First-principles data

SrN3Br (P21/m) / vdW-DF-cx / unit cell volume (10 atoms) 177.1 Å³
TaBiO4 (I41/a) / MACE-MPA-0 (machine-learned potential) / unit cell volume (24 atoms) 327.4 Å³ / volume per atom 13.64 Å³
B3 AlSb / r2SCAN meta-GGA / unit cell volume 235.8 Å³ / number of atoms in the cell 8
CaAl2Cu4 (I4/mmm) / DFT (PBEsol) / unit cell volume (14 atoms) 205.6 Å³ / volume per atom 14.68 Å³